Simulation summary

crystal; symmetry; case; functional; result
Hf5Si3; P6_3/mcm, No. 193; T = 300 K; r2SCAN meta-GGA; "median speed of heat-carrying phonons along the highest-κ direction 2.1 km s⁻¹; median lifetime of the phonons responsible for heat conduction along the easiest heat-flow direction 51 ps"
Au2PdF8; P2_1/c, No. 14; T = 600 K; r2SCAN meta-GGA; "median speed of heat-carrying phonons along the highest-κ direction 1.2 km s⁻¹; median lifetime of the phonons responsible for heat conduction along the easiest heat-flow direction 4.5 ps"
GeAsSe; Pnna, No. 52; T = 300 K; r²SCAN+rVV10; "median speed of heat-carrying phonons along the highest-κ direction 1.6 km s⁻¹; median lifetime of the phonons responsible for heat conduction along the easiest heat-flow direction 25 ps"
MgBa2AsP; Cmc2_1, No. 36; T = 600 K; r²SCAN+rVV10; "median speed of heat-carrying phonons along the highest-κ direction 1.7 km s⁻¹; median lifetime of the phonons responsible for heat conduction along the easiest heat-flow direction 6.6 ps"
beta-GaSe; P6_3/mmc, No. 194; T = 300 K; r²SCAN+rVV10; "median group velocity v_g of the heat carriers in the most thermally resistive direction 1.0 km s⁻¹; median phonon lifetime (heat-carrying modes, minimum-κ direction) 82 ps"
ScOBr; Pmmn; at 300 K; r²SCAN+rVV10; "median speed of heat-carrying phonons along the highest-κ direction 2.8 km s⁻¹; median lifetime of the phonons responsible for heat conduction along the easiest heat-flow direction 2.4 ps"
GaTe; R-3m, No. 166; T = 300 K; r²SCAN+rVV10; "median group velocity v_g of the heat carriers in the most thermally resistive direction 0.90 km s⁻¹; median phonon lifetime (heat-carrying modes, minimum-κ direction) 95 ps"
TaN; I4_1md, No. 109; T = 300 K; r2SCAN meta-GGA; "median speed of heat-carrying phonons along the highest-κ direction 1.8 km s⁻¹; median lifetime of the phonons responsible for heat conduction along the easiest heat-flow direction 210 ps"
Cr2SeS3; P3m1, No. 156; T = 300 K; r²SCAN+rVV10; "median group velocity v_g of the heat carriers in the most thermally resistive direction 1.7 km s⁻¹; median phonon lifetime (heat-carrying modes, minimum-κ direction) 60 ps"
LaBS3; P21/m; at 300 K; r2SCAN meta-GGA; "median group velocity v_g of the heat carriers in the most thermally resistive direction 1.3 km s⁻¹; median phonon lifetime (heat-carrying modes, minimum-κ direction) 4.6 ps"
Al2Se2S; C2/m, No. 12; T = 300 K; r²SCAN+rVV10; "median group velocity v_g of the heat carriers in the most thermally resistive direction 1.8 km s⁻¹; median phonon lifetime (heat-carrying modes, minimum-κ direction) 56 ps"
CrSBr; Pmmn; at 600 K; r²SCAN+rVV10; "median group velocity v_g of the heat carriers in the most thermally resistive direction 0.90 km s⁻¹; median phonon lifetime (heat-carrying modes, minimum-κ direction) 7.8 ps"
BiCu2O6As; Pnma, No. 62; T = 600 K; r2SCAN meta-GGA; "median speed of heat-carrying phonons along the highest-κ direction 1.5 km s⁻¹; median lifetime of the phonons responsible for heat conduction along the easiest heat-flow direction 1.6 ps"
BaCuO2; Cmcm; at 600 K; r2SCAN meta-GGA; "median group velocity v_g of the heat carriers in the most thermally resistive direction 2.0 km s⁻¹; median phonon lifetime (heat-carrying modes, minimum-κ direction) 2.5 ps"
Sr6CoC2N7; P2_12_12, No. 18; T = 300 K; r2SCAN meta-GGA; median group velocity v_g of the heat carriers in the most thermally resistive direction 1.9 km s⁻¹
MoWSe4; P-3m1, No. 164; T = 300 K; r²SCAN+rVV10; "median speed of heat-carrying phonons along the highest-κ direction 2.4 km s⁻¹; median lifetime of the phonons responsible for heat conduction along the easiest heat-flow direction 44 ps"